Calculated properties

DFT (PBEsol) predicts that Zr2VRe (R-3m) has a net moment of 0.00 μB/formula unit.
r2SCAN meta-GGA predicts that hexagonal SnNbS2 (P-6m2) has a net moment of 0.00 μB/formula unit.
r2SCAN meta-GGA gives tetragonal NpSi2 (I41/amd) a net moment of 0.00 μB/formula unit.
r2SCAN+U predicts that orthorhombic Cr2O3F (Cmcm) has a net moment of 5.00 μB/formula unit.
r2SCAN meta-GGA predicts that monoclinic Na3Co3Ge2O10 (C2/m) has a net moment of 0.00 μB/formula unit.
r2SCAN meta-GGA predicts that NiFe (I41/amd) has a net moment of 3.59 μB/formula unit.
r2SCAN meta-GGA predicts that Ir2Au3 (I4/mmm) has a net moment of 0.00 μB/formula unit.
r2SCAN+rVV10 predicts that tetragonal TiTa2NbS2 (P4mm) has a net moment of 0.00 μB/formula unit.
r2SCAN meta-GGA gives MoNi3Cu4 (P-4m2) (remark: another spin order may be lower) a net moment of 1.95 μB/formula unit.
r2SCAN meta-GGA predicts that orthorhombic RhSnF7 (Pnna) has a net moment of 0.00 μB/formula unit.
r2SCAN+rVV10 gives SrIn2Bi2 (P63/mmc) a net moment of 0.00 μB/formula unit.
r2SCAN meta-GGA predicts that Fe6PtNi2 (C2/m) has a net moment of 18.51 μB/formula unit.
DFT (PBEsol) predicts that hexagonal TbH3O3 (P63/m) (remark: other calculations of this phase find no net moment) has a net moment of 6.00 μB/formula unit.
r2SCANh predicts that cubic Mg26HgSe27 (Fm-3m) has a net moment of 0.00 μB/formula unit.
HSEsol predicts that monoclinic Mg8Hg8Cd16Se31S (Cm) has a net moment of 0.00 μB/formula unit.
r2SCAN meta-GGA gives trigonal BaGaSiH (P3m1) a net moment of 0.00 μB/formula unit.
r2SCAN meta-GGA predicts that rhombohedral ThUN2 (R-3m) has a net moment of 1.81 μB/formula unit.
r2SCAN meta-GGA gives monoclinic Cs3Rb4Ba2Ni (C2/m) a net moment of 0.3 μB/formula unit.
HSEsol predicts that Rb2TaO2N (Cmcm) has a net moment of 0.00 μB/formula unit.
r2SCAN+U predicts that tetragonal NiFeReO6 (P-421m) has a net moment of 0.00 μB/formula unit.
PBEsol+SOC gives VMoMnGe (F-43m) (remark: not the ground state; doubtful) a net moment of 1.85 μB/formula unit.
r2SCAN+rVV10 gives monoclinic K2Sc2NpSe6 (C2/m) a net moment of 0.00 μB/formula unit.
r2SCAN+U predicts that CuTi2O5 (Cmcm) (remark: the magnetic order is undecided) has a net moment of 1.00 μB/formula unit.
BEEF-vdW predicts that Bi2MnTe4 (R-3m) (remark: in its own antiferromagnetic order) has a net moment of 0.00 μB/formula unit.
r2SCAN+rVV10 gives cubic AgMn2Te4 (Fd-3m) a net moment of 7.1 μB/formula unit.
r2SCAN+rVV10 gives orthorhombic Ta2O5 (Imma) a net moment of 0.00 μB/formula unit.
r2SCAN meta-GGA gives tetragonal AgZn2AlSe4 (I-4) a net moment of 0.00 μB/formula unit.
r2SCAN+rVV10 predicts that cubic Cs2SnGeBr6 (Fm-3m) has a net moment of 0.00 μB/formula unit.
r2SCAN meta-GGA gives rhombohedral NaAlS2 (R-3m) a net moment of 0.00 μB/formula unit.
DFT (PBEsol) gives La2Mn3AuSi4 (P-4m2) (remark: another spin order may be lower) a net moment of 6.34 μB/formula unit.
HSEsol gives orthorhombic VGeO4 (Pmmn) (remark: another spin order may be lower) a net moment of 1.00 μB/formula unit.
r2SCAN meta-GGA gives orthorhombic WMn2B4 (Immm) a net moment of 4.2 μB/formula unit.